DFT results

* KNdCuWO6 in P21/m, #11: HSE06 mass density 6.53 g/cm^3, E_hull (compound itself excluded from the hull) 48 meV atom⁻¹
* a-Si0.57Sr0.35Al0.08O0.87N0.49: r2SCAN+rVV10 (remark: a learned potential made the glass) ρ 3.484 g/cm^3, elastic modulus 91.867 GPa, mean cation coordination number 4.949, mean nearest-neighbour bond distance 2.141 Å, E_form -2.432 eV atom⁻¹